Computed values

[r²SCAN shifted to the HSE06 gap] monoclinic Na3Sr2TcO6 (space group C2/m): refractive index at long wavelengths = 2.02, electronic permittivity = 4.07, birefringence at long wavelengths = 0.173, birefringence at 589 nm = 1.974, onset of direct absorption at 1 per μm = 1.93 eV